DFT results

We ran r²SCAN+D3(BJ) on C<sub>4</sub>H<sub>10</sub>NO<sub>5</sub>Re (Pca2<sub>1</sub>) (at 2 GPa) and found that its longest distance from H to its first shell of neighbours is 1.096 Å and its change in volume is -8.697 %.